Computed values

| Crystal | Space group | Method | Remark | Energy relative to the Pm-3m structure [meV/atom] |
|---|---|---|---|---|
| Li3N | P6/mmm | LDA | doubtful: it includes the strain energy of another functional's geometry | -16.86 |
| LaSb | F-43m | HSE06 | doubtful: it includes the strain energy of another functional's geometry | 237.2 |